Calculated properties

With DFT (r2SCAN), we obtain for Al6Au2Zn in Immm an unscreened Drude plasma frequency ħω_p of 6.40 eV, a lowest principal unscreened plasma frequency of 6.07 eV, a position of the lowest plasmon resonance of 15.95 eV, a solar absorptance α_s (opaque) of 38 %, a fraction of daylight transmitted by a 10-nm-thick film of 36 % and a hyperbolic bandwidth of 0.00 eV. With DFT (r2SCAN), we obtain for Hf3InPd4 in P4/mmm an unscreened Drude plasma frequency ħω_p of 4.54 eV, a lowest principal unscreened plasma frequency of 4.20 eV, a position of the lowest plasmon resonance of 12.22 eV, a −Re(ε)/Im(ε) at a wavelength of 633 nm of 0.31, a solar absorptance α_s (opaque) of 44 % and a fraction of daylight transmitted by a 10-nm-thick film of 44 %. Calculations on CuPd4Ta in C2/m with DFT (r2SCAN) yield an unscreened Drude plasma frequency ħω_p of 4.15 eV, a lowest principal unscreened plasma frequency of 3.93 eV, a solar absorptance α_s (opaque) of 43 %, a fraction of daylight transmitted by a 10-nm-thick film of 17 %, a hyperbolic bandwidth of 0.00 eV and an average interband contribution to Im(ε) in the 800–2500 nm range of 31. Calculations on Al4Ge6La3 in P-3m1 with DFT (r2SCAN) yield an unscreened Drude plasma frequency ħω_p of 3.59 eV, a lowest principal unscreened plasma frequency of 0.95 eV, a position of the lowest plasmon resonance of 14.35 eV, a solar absorptance α_s (opaque) of 49 %, a fraction of daylight transmitted by a 10-nm-thick film of 27 % and a hyperbolic bandwidth of 0.11 eV.